DFT results

Ta6Mo (R-3m, no. 166) | r2SCAN | DOS(EF) (with SOC) 1.12 per eV per atom